HSEsol run on NiAg2 [I4/mmm, No. 139] finished: volume of the conventional unit cell (Z = 2) = 86.99 Å³, volume per atom = 14.50 Å³
rev-vdW-DF2 run on ZnSnSi2O6 [R-3, No. 148] finished: volume of the conventional unit cell (hexagonal axes, Z = 6) = 759.1 Å³, volume per atom = 12.65 Å³
DFT (PBEsol) run on ScInN2 [P4/mmm] finished: cell volume V = 47.51 Å³, number of atoms in the cell = 4
DFT (PBEsol) run on NbMo2 [Cmmm, No. 65] finished: conventional cell volume (12 atoms) = 191.6 Å³
MACE-MPA-0 (machine-learned potential) run on PbHfSe3 [Amm2, No. 38] finished: cell volume = 291.5 Å³, number of atoms in the cell = 10
r2SCAN meta-GGA run on Co2PdSi2 [P4/mbm] finished: conventional cell volume (Z = 2) = 115.2 Å³
HSE06 hybrid DFT run on In2BiTe [R-3m, No. 166] finished: unit cell volume (hexagonal axes) = 361.2 Å³, number of atoms in the cell = 12
DFT (PBEsol) run on ordered Mg0.5Zn0.5Te0.25Se0.75 [R3m, No. 160] finished: cell volume V (hexagonal axes) = 617.5 Å³, number of atoms in the cell = 24
r2SCAN meta-GGA run on Mn2FeGe3 [Cmmm] finished: volume of the unit cell = 178.3 Å³, number of atoms in the cell = 12
HSE06 hybrid DFT run on NiAu2InBi [P3m1, No. 156] finished: cell volume V = 227.3 Å³, number of atoms in the cell = 10
r2SCAN+U run on BiMnTeO6 [P2_1/c, No. 14] finished: unit cell volume = 470.9 Å³, number of formula units Z = 4, volume per atom = 13.08 Å³
r2SCAN+rVV10 run on V3As2Se3 [P21/m] finished: conventional cell volume (32 atoms) = 622.1 Å³, volume per atom = 19.44 Å³
WC run on AuVF6 [R-3] finished: cell volume (hexagonal axes) = 340.9 Å³, number of atoms in the cell = 24
SevenNet-0 (machine-learned potential) run on Sc2TiBiO6 [R3, No. 146] finished: cell volume V (hexagonal axes) = 382.8 Å³, number of atoms in the cell = 30, volume per atom = 12.76 Å³
r2SCAN+rVV10 run on C20H22O4 [C2] finished: conventional cell volume = 811.4 Å³, number of atoms in the cell = 92, volume per atom = 8.820 Å³
DFT (PBEsol) run on As2AlN3 [Cm, No. 8] finished: volume of the conventional unit cell (24 atoms) = 311.5 Å³